First-principles data

SnGeTeSe (Pmn2$_{1}$, #31), temperature: 300 / r2SCAN+rVV10 / c-axis lattice thermal conductivity at 300 K from the Boltzmann transport equation with r2SCAN 2.01 W m⁻¹ K⁻¹
BaCuScS3 (Cmcm) / r2SCAN / c-axis lattice thermal conductivity at 300 K from the Boltzmann transport equation with r2SCAN 2.76 W m⁻¹ K⁻¹
PbZrO4 (P2/c), temperature: 300 / r2SCAN / c-axis lattice thermal conductivity at 300 K from the Boltzmann transport equation with r2SCAN 10.19 W m⁻¹ K⁻¹
Rb$_{2}$Hg$_{3}$Se$_{2}$S$_{2}$ (Pbcn, #60), temperature: 300 / r2SCAN / c-axis lattice thermal conductivity at 300 K from the Boltzmann transport equation with r2SCAN 0.34 W m⁻¹ K⁻¹
Sr$_{3}$TeO$_{6}$ (P2$_{1}$/c, #14), temperature: 300 / r2SCAN / c-axis lattice thermal conductivity at 300 K from the Boltzmann transport equation with r2SCAN 2.34 W m⁻¹ K⁻¹
Ta2Fe4GaAl (P4/mmm), temperature: 300 / r2SCAN / c-axis lattice thermal conductivity at 300 K from the Boltzmann transport equation with r2SCAN 24.20 W m⁻¹ K⁻¹
ordered Sn$_{0.5}$Ge$_{0.5}$Te (R3m, #160), temperature: 300 / r2SCAN+rVV10 / c-axis lattice thermal conductivity at 300 K from the Boltzmann transport equation with r2SCAN 0.61 W m⁻¹ K⁻¹
Al$_{2}$Si$_{5}$C$_{5}$N$_{2}$ (R3m, #160), temperature: 300, grain: 20 / r2SCAN+rVV10 / c-axis lattice thermal conductivity at 300 K from the Boltzmann transport equation with r2SCAN 179.20 W m⁻¹ K⁻¹
Sr$_{2}$Ge (Fm-3m, #225), temperature: 300 / r2SCAN / c-axis lattice thermal conductivity at 300 K from the Boltzmann transport equation with r2SCAN 3.62 W m⁻¹ K⁻¹
La$_{2}$Hf$_{2}$O$_{5}$S$_{2}$ (I4/mmm, #139), temperature: 300 / r2SCAN / c-axis lattice thermal conductivity at 300 K from the Boltzmann transport equation with r2SCAN 4.73 W m⁻¹ K⁻¹
Al$_{6}$Ge$_{4}$O$_{15}$ (R3, #146), temperature: 300 / r2SCAN / c-axis lattice thermal conductivity at 300 K from the Boltzmann transport equation with r2SCAN 15.61 W m⁻¹ K⁻¹
Tl$_{3}$InTe$_{4}$ (I-42m, #121), temperature: 300 / r2SCAN+rVV10 / c-axis lattice thermal conductivity at 300 K from the Boltzmann transport equation with r2SCAN 0.64 W m⁻¹ K⁻¹